First-principles data

r2SCAN+D3(BJ) gives MoNbSe4 (No. 8) a volume of the conventional unit cell (12 atoms) of 251.8 Å³ and a volume per atom of 20.98 Å³.
r2SCAN+SOC predicts that Sr2Ge3Al (No. 187) has a volume of the unit cell of 152.7 Å³ and a number of atoms in the cell of 6.
hybrid DFT (HSE06) gives KAl(CO3)(OH)2 (No. 63) a cell volume V (Z = 4) of 433.6 Å³.
r2SCAN+rVV10 gives Cd2ZnTe2Se (P3m1) a cell volume V (Z = 1) of 181.6 Å³.